First-principles data

PET-MAD-S 1.6 (machine-learned potential) predicts that Zn₄SSeTe₂ (space group #121) has a unit cell volume (16 atoms) of 394.9 Å³.

PBE gives L10 titanium aluminide a unit cell volume of 32.48 Å³ and a number of formula units Z of 1.

r²SCAN+rVV10 gives V₂O₃(SeO₄)₂ (space group #15) a unit cell volume (60 atoms) of 753.6 Å³.

r²SCAN+rVV10 gives Ag5Fe3Al2S10 (space group Pm) a cell volume of 413.4 Å³ and a number of atoms in the cell of 20.

PBEsol predicts that Ca2CuAuGa (space group Cm) has a conventional cell volume (Z = 2) of 211.6 Å³ and a volume per atom of 21.16 Å³.

PBE gives Cd₂SnGeO₆ (space group #146) a cell volume V (hexagonal axes, 30 atoms) of 356.2 Å³.

r²SCAN predicts that MgGeAs2 (space group P-4m2) has a cell volume of 98.37 Å³ and a number of atoms in the cell of 4.

MACE-MPA-0 (machine-learned potential) predicts that Ti₃Mo₂Zn (space group #65) has a cell volume V (12 atoms) of 189.1 Å³.

PBEsol gives Cd₃Zn₃Se₃Te₂S (space group #8) a cell volume (24 atoms) of 629.9 Å³.

rev-vdW-DF2 predicts that CaSbS₂Br (space group #12) has a unit cell volume of 531.6 Å³ and a number of formula units Z of 4.

HSEsol predicts that Ag₁₆Al₁₆Te₇Se₂₄S (space group #5) has a conventional cell volume of 3206 Å³ and a number of atoms in the cell of 128.

rSCAN gives Cd2MgSTe2 (space group I-4m2) a conventional cell volume of 374.1 Å³ and a number of formula units Z of 2.